First-principles data

Sr3ZnRu2O9 (space group P-3m1) by DFT-r2SCAN → energy separation to the next valence band of the same spin 0.02 eV